{"formula": "WCrCoIr", "sg": "Pmmm, #47", "xc": "r2SCAN with spin–orbit coupling", "tungsten orbital moment m_orb for S ∥ c [Bohr magnetons]": -0.030, "chromium orbital moment m_orb for S ∥ c [Bohr magnetons]": 0.016, "iridium orbital moment m_orb for S ∥ c [Bohr magnetons]": -0.009, "Cr orbital moment for magnetization along the b axis [Bohr magnetons]": -0.011}
{"formula": "Mg2Co2In", "sg": "Immm", "xc": "r2SCAN with spin–orbit coupling", "Co orbital moment for magnetization along the b axis [Bohr magnetons]": 0.074, "In orbital moment for magnetization along the b axis [Bohr magnetons]": -0.002, "cobalt orbital moment m_orb for S ∥ c [Bohr magnetons]": 0.078, "indium orbital moment m_orb for S ∥ c [Bohr magnetons]": -0.001}
{"formula": "HfZrFe", "sg": "C2/m", "xc": "r2SCAN with spin–orbit coupling", "orbital moment per Fe atom for M ∥ [0.24 0 1] [Bohr magnetons]": 0.029, "Fe orbital moment for magnetization along the b axis [Bohr magnetons]": 0.027}
{"formula": "Hf3FeNi2", "sg": "Cmmm", "xc": "r2SCAN with spin–orbit coupling", "iron orbital moment m_orb for S ∥ c [Bohr magnetons]": 0.014, "orbital moment μL of Fe for spins parallel to the a axis [Bohr magnetons]": 0.019}
{"formula": "Ta2CrRu5B2", "sg": "P4/mbm, #127", "xc": "r2SCAN with spin–orbit coupling", "tantalum orbital moment m_orb for S ∥ c [Bohr magnetons]": 0.000, "orbital moment μL of Ta for spins parallel to the a axis [Bohr magnetons]": -0.004, "orbital moment μL of Cr for spins parallel to the a axis [Bohr magnetons]": -0.005}
{"formula": "CrMn2ZnN", "sg": "P4/mmm, #123", "xc": "r2SCAN with spin–orbit coupling", "nitrogen orbital moment m_orb for S ∥ c [Bohr magnetons]": -0.002, "orbital moment μL of N for spins parallel to the a axis [Bohr magnetons]": -0.001}
{"formula": "ZrCoCuAl", "sg": "F-43m, #216", "xc": "r2SCAN with spin–orbit coupling", "Zr orbital magnetic moment (spin quantization axis along [1 −1 1]) [Bohr magnetons]": -0.004, "Co orbital magnetic moment (spin quantization axis along [1 −1 1]) [Bohr magnetons]": 0.051, "Zr orbital magnetic moment (spin quantization axis along [110]) [Bohr magnetons]": 0.001, "Co orbital magnetic moment (spin quantization axis along [110]) [Bohr magnetons]": 0.056}
{"formula": "NbCo8", "sg": "I4/mmm", "xc": "r2SCAN with spin–orbit coupling", "orbital moment μL of Nb for spins parallel to the a axis [Bohr magnetons]": -0.012}
{"formula": "MnPd2Au", "sg": "Fm-3m, #225", "xc": "r2SCAN with spin–orbit coupling", "gold orbital moment m_orb for S ∥ c [Bohr magnetons]": 0.025}
{"formula": "RbTl2CrBr6", "sg": "R-3", "xc": "r2SCAN with spin–orbit coupling", "chromium orbital moment m_orb for S ∥ c [Bohr magnetons]": 0.012, "bromine orbital moment m_orb for S ∥ c [Bohr magnetons]": 0.002, "orbital moment μL of Cr for spins parallel to the a axis [Bohr magnetons]": 0.012, "orbital moment μL of Br for spins parallel to the a axis [Bohr magnetons]": 0.002}
{"formula": "Ni5RhSe8", "sg": "F-43m, #216", "xc": "r2SCAN with spin–orbit coupling", "orbital moment μL of Rh for spins parallel to the a axis [Bohr magnetons]": 0.020}
{"formula": "ordered Hf0.5Ti0.5Mn", "sg": "P4/mmm, #123", "xc": "r2SCAN with spin–orbit coupling", "manganese orbital moment m_orb for S ∥ c [Bohr magnetons]": -0.021, "Ti orbital magnetic moment (spin quantization axis along [110]) [Bohr magnetons]": -0.019, "Mn orbital magnetic moment (spin quantization axis along [110]) [Bohr magnetons]": -0.023}
{"formula": "Zr2CrAl3", "sg": "P63/mmc, #194", "xc": "r2SCAN with spin–orbit coupling", "chromium orbital moment m_orb for S ∥ c [Bohr magnetons]": -0.029}
{"formula": "Y2CrMnSi2C", "sg": "Cm, #8", "xc": "r2SCAN with spin–orbit coupling", "Cr orbital moment for magnetization along the b axis [Bohr magnetons]": -0.020}
{"formula": "CoNi2Pt", "sg": "I4/mmm, #139", "xc": "r2SCAN with spin–orbit coupling", "nickel orbital moment m_orb for S ∥ c [Bohr magnetons]": 0.048, "platinum orbital moment m_orb for S ∥ c [Bohr magnetons]": 0.109, "orbital moment μL of Pt for spins parallel to the a axis [Bohr magnetons]": 0.129}
{"formula": "Co4Ni4Pt5", "sg": "I4/m, #87", "xc": "r2SCAN with spin–orbit coupling", "orbital moment μL of Co for spins parallel to the a axis [Bohr magnetons]": 0.071}